Simulation summary

Pd2ScGe3 (I4/mmm, no. 139) by DFT-r2SCAN => unscreened free-electron (Drude) plasma energy 3.63 eV, unscreened plasma energy (minimum over polarisation directions) 1.68 eV, lowest plasmon energy 15.45 eV, negative of the ratio of the real to the imaginary part of the permittivity at 633 nm 0.26, percentage of solar radiation absorbed by an opaque slab 38 %, T_vis of a 10 nm film 19 %
Al2Zn2Ti2Hf (C2/m, no. 12), +0.75% biaxial strain parallel to (001) by DFT-r2SCAN => maximum first-shell bond length around titanium 2.951 angstrom, out-of-plane strain ε⊥ for the (001) orientation -0.521 %
IrRh2Mo (Ama2, no. 40) by DFT-r2SCAN => DOS at EF with SOC 0.72 per eV per atom
Mn2Ni3Rh3 (Pmmm) by DFT-r2SCAN (remark: metallic, and in good metals electrons carry most of the heat) => Pugh ratio (K/G) 2.07, longitudinal wave velocity 5.72 km/s, sound velocity vT (shear mode) 3.10 km/s, mean sound velocity vm 3.46 km/s, TD 443 K, κph,min 1.2 W/mK